DFT results

We ran DFT-HSE06 on Ge2SbSe3 [P21/m] and found that its calculated band gap including spin-orbit coupling is 0.00 eV.